{"compound": "PbInFeF6", "space_group": "P3m1", "method": "DFT-PBEsol", "wavenumber of the lowest-lying optical phonon at the Brillouin zone centre (negative if imaginary) [cm⁻¹]": -67.27}
{"compound": "orthorhombic Ir3InB2", "space_group": "Pmma, no. 51", "method": "DFT (r2SCAN)", "In-site V_zz [×10²¹ V/m²]": -7.55, "(V_xx − V_yy)/V_zz at the In site": 0.14, "magnitude of e²qQ/h at the In site [MHz]": 141, "highest pure quadrupole resonance frequency of indium [MHz]": 23.5}
{"compound": "tetragonal LiAgCdSiS4", "space_group": "I-4, no. 82", "method": "r2SCAN+rVV10", "crystallographic density D_x [g cm⁻³]": 3.71, "formation energy with respect to competing phases [meV atom⁻¹]": 17, "cohesive energy E_c [eV atom⁻¹]": 3.74}
{"compound": "ScWN3", "space_group": "P21/m", "system": "Sc vacancy", "method": "r2SCAN with HSE06 band edges", "emission FWHM at 300 K for electron capture in charge state +3 [eV]": 0.43}
{"compound": "orthorhombic PdPtB", "space_group": "Fdd2, no. 43", "method": "DFT (r2SCAN)", "N(E_F) with SOC [per eV per atom]": 0.28}
{"compound": "cubic Mg3Si6As8", "space_group": "P4_332, no. 212", "method": "DFT (r2SCAN)", "electron effective mass m* [m0]": 0.72}
{"compound": "tetragonal Ca8YBiS4F14", "space_group": "P4mm, no. 99", "method": "r2SCAN+rVV10", "heat of formation [eV atom⁻¹]": -3.64}
{"compound": "cubic Hg3Se2Cl2", "space_group": "I2_13, no. 199", "system": "fluorine incorporated on the selenium sublattice", "method": "hybrid DFT (HSE06)", "ε(+1/−1) − E_v [eV]": 2.14, "E_c − ε(+1/−1) [eV]": 0.75}
{"compound": "monoclinic KNa2Ni2O4", "space_group": "P2_1/c, no. 14", "method": "r2SCAN+U", "C44 [GPa]": 15.0, "C55 [GPa]": 15.4, "C66 [GPa]": 34.1, "C15 [GPa]": 3.5, "C25 [GPa]": -3.9, "C35 [GPa]": 0.1}
{"compound": "Gd2S3-type scandium oxide", "space_group": "Pnma, no. 62", "method": "DFT (r2SCAN)", "√⟨u_a²⟩ of Sc at 298 K [Å]": 0.070, "u_rms(Sc) along b at 298 K [Å]": 0.061, "Sc c-axis RMS displacement at 298 K [Å]": 0.074, "√⟨u_a²⟩ of O at 298 K [Å]": 0.072, "u_rms(O) along b at 298 K [Å]": 0.072, "O c-axis RMS displacement at 298 K [Å]": 0.080}
{"compound": "monoclinic PdSeO3 (palladium selenite)", "space_group": "C2/m, no. 12", "system": "nitrogen incorporated on the oxygen sublattice, site 4i at 0.11 0 0.87", "method": "r2SCAN+rVV10 with HSE06 band edges", "acceptor ionization energy (0/−1) [eV]": 1.79, "E_c − ε(0/−1) [eV]": 0.40}
{"compound": "Rb5OBrCl2", "space_group": "Immm", "method": "r2SCAN + SOC", "spin-orbit-induced spin splitting in the valence band [meV]": 0.00, "spin-splitting parameter α of the valence band [eV Å]": 0.00, "conduction-electron spin splitting [meV]": 0.00, "spin-splitting strength α in the conduction band [eV Å]": 0.00}
{"compound": "orthorhombic WNbPt2", "space_group": "Cmmm, no. 65", "method": "SevenNet-l3i5 (machine-learned potential)", "Voigt–Reuss–Hill shear modulus [GPa]": 62.27, "Hill-averaged Young's modulus [GPa]": 173.3, "Hill-averaged Poisson ratio": 0.392, "speed of sound (longitudinal, polycrystalline) [km s⁻¹]": 4.489, "isotropic aggregate V_S [km s⁻¹]": 1.893, "Debye temperature from elastic wave velocities [K]": 253.3}
{"compound": "triclinic Bi4Ta2O11", "space_group": "P-1, no. 2", "system": "at 300 K", "method": "DFT (r2SCAN)", "median mean free path Λ of thermal energy carriers [nm]": 9.1, "median group speed of heat-conducting phonon modes [km s⁻¹]": 1.7, "median τ of heat-carrying phonons [ps]": 5.3}
{"compound": "HfZr2Pd4Sb4", "space_group": "I-42m", "system": "holes", "method": "HSE06 + SOC", "Seebeck coefficient (1e+18 cm⁻³ doping, 300 K) [μV/K]": 502, "Seebeck coefficient (1e+19 cm⁻³ doping, 300 K) [μV/K]": 313, "Seebeck coefficient (1e+20 cm⁻³ doping, 300 K) [μV/K]": 172, "Seebeck coefficient (1e+21 cm⁻³ doping, 300 K) [μV/K]": 65}
{"compound": "trigonal TiVGeC", "space_group": "P-3m1, no. 164", "system": "double counting: fixed, bands: pbesol, kelvin: 600", "method": "PBEsol+DMFT at 600 K with a fixed double counting", "magnetic-ion character at the poorer band edge in DMFT, set to 0 if gapless or if a wide band determines the gap [%]": 0.00}
{"compound": "triclinic C11H12O5", "space_group": "P-1, no. 2", "method": "r2SCAN+rVV10", "computed band gap [eV]": 3.99}
{"compound": "rhombohedral Ag3NSeO3", "space_group": "R3c, no. 161", "system": "sulfur incorporated on the nitrogen sublattice", "method": "r2SCAN with HSE06 band edges", "ε(+1/0) − E_v [eV]": 0.95, "donor ionization energy (+1/0) [eV]": 0.90, "acceptor ionization energy (0/−1) [eV]": 1.34, "E_c − ε(0/−1) [eV]": 0.51}
{"compound": "HgCdS2", "space_group": "Pna21", "system": "Li on Hg's site", "method": "r2SCAN+rVV10 with HSE06 band edges", "remark": "further charges may be stable", "ε(+1/−1) − E_v [eV]": 0.13, "E_c − ε(+1/−1) [eV]": 1.19}
{"compound": "hexagonal CdSe(11-20) on a t-HfO2(001) substrate", "method": "r2SCAN+rVV10", "W_sep [J m⁻²]": 0.537, "shortest interfacial contact distance [Å]": 2.29, "dipole-induced potential shift at the interface [eV]": -0.580}
{"compound": "hexagonal ordered LaNiGe0.5Si0.5(11-20) surface", "space_group": "P-6m2, no. 187", "system": "8.1 Å film", "method": "DFT-PBEsol", "γ_surf [J m⁻²]": 1.46}
{"compound": "orthorhombic HoCuS2", "space_group": "Pnma, no. 62", "system": "holmium interstitial", "method": "r2SCAN with HSE06 band edges", "PL band width W(300 K) for hole capture by the +2 state [eV]": 0.34}
{"compound": "tetragonal SrCu2Sb2", "space_group": "P4/nmm, no. 129", "method": "DFT (r2SCAN)", "mean atoms-in-molecules (AIM) basin volume for Sr [Å3]": 19.5, "mean atoms-in-molecules (AIM) basin volume for Cu [Å3]": 16.7, "mean atoms-in-molecules (AIM) basin volume for Sb [Å3]": 29.6}
{"compound": "tetragonal CrRh6Pd", "space_group": "P4/mmm, no. 123", "method": "DFT (r2SCAN)", "modulus of rigidity [GPa]": 135, "E [GPa]": 341, "Poisson ratio": 0.26, "crystallographic density D_x [g cm⁻³]": 11.7, "bulk modulus [GPa]": 239, "universal anisotropic index": 0.40}
{"compound": "Al2TiTe5", "space_group": "P-1", "method": "r2SCAN+rVV10", "heat of formation [eV atom⁻¹]": -0.62}
{"compound": "hexagonal MnMoN2", "space_group": "P6_3/mmc, no. 194", "method": "hybrid DFT (HSE06)", "computed band gap [eV]": 1.25}
{"compound": "tetragonal CuInSe2 (copper indium diselenide)", "space_group": "P-4m2, no. 115", "method": "hybrid DFT (HSE06)", "computed minimum direct band gap [eV]": 0.68, "observed": "CuInSe2 (I-42d): band gap = 1.04 eV (298 K)"}
{"compound": "hexagonal Sr2NiCuP2", "space_group": "P-6m2, no. 187", "method": "DFT (r2SCAN)", "heat of formation [eV atom⁻¹]": -0.95}
{"compound": "hexagonal La2NiP2", "space_group": "P6_3/mmc, no. 194", "method": "r2SCAN, with independent particles", "film k at 248 nm": 1.75, "real part of the film's complex refractive index at 248 nm": 2.29}
{"compound": "tetragonal HgSnSe", "space_group": "P4/nmm, no. 129", "method": "PET-OMat-S (machine-learned potential)", "remark": "doubtful: it relaxed to a cell whose proportions differ from the given one's by over 8%", "heat of formation [eV atom⁻¹]": -0.28}
{"compound": "monoclinic calcium pyroniobate", "method": "DFT (r2SCAN)", "C46 [GPa]": -0.2}
{"compound": "orthorhombic Fe3Ni3Ir2", "space_group": "Immm, no. 71", "method": "DFT (r2SCAN)", "heat of formation [eV atom⁻¹]": -0.06}